cubic zirconium oxysulfide, XPS O 1s signal, reference: IrO2, in space group 136 by DFT (r2SCAN) -> BE relative to the VBM 528.91 eV, BE shift -1.09 eV, initial-state CLS -2.15 eV, core-level shift due to final-state effects 1.06 eV
Sr2FeO3Br (space group P4/nmm), XPS Br 3d signal, reference: BiOBr, in space group 129 by DFT (r2SCAN) -> BE relative to the VBM 67.80 eV, BE shift 1.50 eV, initial-state CLS 0.92 eV, core-level shift due to final-state effects 0.59 eV
Ca6MoO8 (space group I4/mmm), XPS Mo 3d5/2 signal by r2SCAN+U -> BE relative to the VBM 229.18 eV
Ba2In2O5 (space group Ima2), In 3d5/2 core level by hybrid DFT (HSE06) -> BE relative to the VBM 440.12 eV
brannerite-type magnesium metavanadate, XPS Mg 2p signal, reference: magnesium, in space group 194 by DFT (r2SCAN) -> BE relative to the VBM 48.10 eV, BE shift -1.40 eV, initial-state CLS -3.52 eV, core-level shift due to final-state effects 2.12 eV
Ag2GeS3 (space group Cmc21), Ge 3d core level, reference: germanium, in space group 227 by DFT (r2SCAN) -> BE relative to the VBM 30.28 eV, BE shift 0.92 eV, initial-state CLS 0.69 eV, core-level shift due to final-state effects 0.23 eV
monoclinic GaAlO3, XPS Ga 2p3/2 signal by hybrid DFT (HSE06) -> BE relative to the VBM 1112.22 eV
Sb8Se3S9 (space group P-1), XPS S 2p3/2 signal by hybrid DFT (HSE06) -> BE relative to the VBM 160.35 eV